{"compound": "Ba2YScTe5 (barium yttrium scandium telluride)", "space_group": "#36", "method": "r²SCAN+rVV10", "calculated non-polar reference's band gap [eV]": 0.33}